DFT results

## SbO2H5F6 (P-1)
r2SCAN+rVV10 results
theoretical lowest direct bandgap including spin-orbit interaction: 5.44 eV

## LaAg(IO3)4 (Cc)
r2SCAN+rVV10 results
theoretical lowest direct bandgap including spin-orbit interaction: 2.69 eV

## Cu2InGaTe2Se2 (C2)
r2SCAN+rVV10 results
theoretical lowest direct bandgap including spin-orbit interaction: 0.24 eV